Calculated properties

We ran r2SCAN on CoMn2S4 [C2/m, #12] and found that its EFG tensor eigenvalue Vzz for Co is 6.70 ×10²¹ V/m², its asymmetry parameter of the electric field gradient at Co is 0.75, its Co quadrupolar coupling magnitude is 68.0 MHz, its highest Co NQR frequency is 13.7 MHz, its EFG tensor eigenvalue Vzz for Mn is -0.46 ×10²¹ V/m² and its asymmetry parameter of the electric field gradient at Mn is 0.17.
When Ni3Rh4Si [I4/mmm] is calculated with r2SCAN, the reflectivity (450 nm) is 62 %, the reflectivity (550 nm) is 61 %, the reflectivity (633 nm) is 64 % and the reflectivity (650 nm) is 64 %.